DFT results

Sc3Zn (Pm-3m) was studied in MACE-MPA-0 (machine-learned potential), where its conventional cell volume equals 85.40 Å³, its number of atoms in the cell equals 4 and its volume per atom equals 21.35 Å³.